DFT results

Crystal; Symmetry; Case; Theory; Remark; Result
F-43m SiC(110) on C2/c ZnSiO3(110); -; -; r2SCAN+rVV10; -; "work of separation 2.37 J/m²; shortest distance across 1.63 Å; interface dipole -0.545 eV"
ZrCu4ZnAl2; No. 123; -; MACE-MPA-0 (machine-learned potential); -; bulk modulus 126 GPa
Zr2Ni2GeSb; No. 122; -; HSE06; -; calculated band gap 0.00 eV
ε-gallium telluride; -; -; r2SCAN+rVV10 and r2SCAN; -; "electron Frohlich coupling 0.275; electron polaron binding 6.7 meV; electron polaron mass 0.38 m_e; hole Frohlich coupling 0.272; hole polaron binding 6.7 meV; hole polaron mass 0.26 m_e"
HfTiMnFe; No. 216; -; r2SCAN; -; volume 15.7 Å³/atom
In4N3P; P3m1; -; MACE-MPA-0 (machine-learned potential); -; lowest optical phonon at the zone centre (negative if imaginary) 45.80 cm⁻¹
CaGa2S4; Fddd; Ga on S's site, site 32h at 0.0 0.34 0.5; DD-RSH-CAM; further charges may be stable; "transition level above valence band (-1/-2) 3.51 eV; transition level below conduction band (-1/-2) 1.18 eV; transition level above valence band (-2/-3) 4.37 eV; transition level below conduction band (-2/-3) 0.32 eV"
LuAgSn; No. 186; -; r2SCAN; -; "elastic constant (C11) 149 GPa; elastic constant (C12) 77.6 GPa; elastic constant (C13) 41.9 GPa; elastic constant (C33) 123 GPa; elastic constant (C44) 51.6 GPa"
Cs3LaY2Se6; No. 12; -; r2SCAN+rVV10; -; "electrons per atom (filled shells, Se 4p) 4.9; band centre from the valence band top (filled shells, Se 4p) -1.29 eV"
Sr3FeRhO6; No. 167; at T = 600 K; r2SCAN+U; -; "frequency below which heat is carried in 100 nm grains (50%) 86 cm-1; frequency below which heat is carried in 100 nm grains (90%) 265 cm-1"
TiMnAs2; No. 164; -; r2SCAN+SOC; -; "magnetic anisotropy constant -0.54 MJ/m³; magnetic anisotropy energy -0.24 meV per magnetic atom; spin magnetisation 0.70 T"
KBa3Hg2Sb2O12; No. 224; -; r2SCAN+rVV10; -; "density 7.39 g/cm³; energy above competing phases 122 meV/atom; cohesive energy 4.17 eV/atom; states at Fermi level 0.38 per eV per atom"
Zr5In2Ge2; No. 64; -; r2SCAN; -; "plasma frequency 2.40 eV; rms Fermi velocity 2.95 ×10⁵ m/s; resistivity times mean free path 27.3 ×10⁻¹⁶ Ω m²; lowest plasma frequency 1.28 eV; highest plasma frequency 2.87 eV; resistivity times mean free path along best axis 19.7 ×10⁻¹⁶ Ω m²"
ordered CdSe0.5S0.5; No. 156; -; r2SCAN+rVV10; -; "vibrational free energy (50 K) 26 meV/atom; vibrational free energy (100 K) 20 meV/atom; vibrational free energy (200 K) -6 meV/atom; vibrational free energy (298 K) -42 meV/atom; vibrational free energy (600 K) -196 meV/atom; vibrational free energy (1000 K) -459 meV/atom"
(1 1 2)-oriented K2Ba6Ge4Te5 surface; No. 5; -; r2SCAN+rVV10; -; surface energy 0.44 J/m2
Al2VTe4; R-3m; -; r2SCAN+rVV10; -; formation energy -0.56 eV/atom
Y2MnTe4; No. 227; -; r2SCAN+rVV10; -; "field gradient Vzz (Y) 1.52 ×10²¹ V/m²; field gradient's asymmetry (Y) 0.00; field gradient Vzz (Mn) 0.01 ×10²¹ V/m²; field gradient's asymmetry (Mn) 0.46; quadrupole coupling size (Mn) 0.078 MHz; highest NQR line (Mn) 0.022 MHz"
La4Zr3O12; P1; O vacancy, site 1a at 0.66 0.49 0.18, in the growth that favours it most; r2SCAN with HSE06 band edges; -; "formation energy with Fermi level at valence band top (charge +2) -7.84 eV; formation energy with Fermi level at valence band top (charge +1) -3.79 eV; formation energy with Fermi level at valence band top (charge 0) 0.57 eV; formation energy with Fermi level at valence band top (charge -1) 5.19 eV; formation energy with Fermi level at valence band top (charge -2) 10.41 eV"
Zn3Al5; No. 2; -; r2SCAN; -; volume 16.0 Å³/atom
LaOAt; -; sheet; HSE06; -; electron affinity 2.19 eV
Hf5Ge3; No. 193; -; r2SCAN; -; "density 12.20 g/cm³; energy above competing phases 7 meV/atom; cohesive energy 6.22 eV/atom; states at Fermi level 0.37 per eV per atom"
NaOH·H2O; No. 61; n-type carriers; HSE06+SOC; -; "Seebeck coefficient at 900 K (doping 1e+18 per cm³) -549 μV/K; Seebeck coefficient at 900 K (doping 1e+19 per cm³) -352 μV/K; Seebeck coefficient at 900 K (doping 1e+20 per cm³) -168 μV/K"
GdICl2; No. 12; -; r2SCAN+rVV10; -; "energy above hull 46 meV/atom; cohesive energy 4.37 eV/atom; density 4.19 g/cm³; formation energy with spin-orbit coupling -2.273 eV/atom"
Fe2Ir; No. 63; -; r2SCAN; -; "permittivity at 633 nm (ε1) 0.37; permittivity at 633 nm (ε2) 21"
SrZr6O2F22; No. 186; missing O atom (VO), on the 2b lattice site, (x, y, z) = (1/3, 2/3, 0.35); r2SCAN with HSE06 band edges; "further charges may be stable; The perfect crystal gains by a distortion that a defect or a carrier set off in another calculation, so it is probably unstable at 0 K, and these numbers are for the undistorted form"; "zero phonon line (hole capture at charge 0) 5.43 eV; relaxation energy (hole capture at charge 0) 1.59 eV; mean phonon energy (hole capture at charge 0) 50 meV; lower bound on the Huang Rhys factor (hole capture at charge 0) 32.0; classical barrier to nonradiative capture (hole capture at charge 0) 2.31 eV; emission peak if radiative (hole capture at charge 0) 3.83 eV"
cubic Ag(111)/cubic InAs(111)A interface; -; -; r2SCAN+rVV10 with HSE06 band edges; this method failed a lab check: a barrier's change between two metals on one substrate; "electron barrier -0.27 eV; hole barrier 0.56 eV"
cubic gallium phosphide; -; complex of S replacing P and S replacing P (SP–SP); HSE06; -; binding energy (positive if they attract) (S_P(+1) + S_P(+1) → S_P–S_P(+2)) -0.33 eV
ordered BaIn0.5Ga3.5; No. 115; -; r2SCAN; -; "shear modulus 33.0 GPa; Young's modulus 81.8 GPa; Poisson ratio 0.24; density 6.26 g/cm³; hydrostatic bulk modulus 51.9 GPa; universal anisotropy index 0.20"
CaRh6P4; P-6m2; -; r2SCAN; -; "longitudinal sound speed 5.92 km/s; transverse sound speed 2.68 km/s; mean sound speed 3.02 km/s; Debye temperature 372 K"
CaAlGe2; No. 164; -; r2SCAN; -; resistivity times mean free path along worst axis 180 ×10⁻¹⁶ Ω m²
MgAg2SiS4; No. 121; under an applied pressure of 2 GPa; r2SCAN; -; calculated band gap 2.08 eV
CsTlMoBr6; No. 163; -; r2SCAN+U+rVV10; -; hole mass (in the ab plane) 8.4 m_e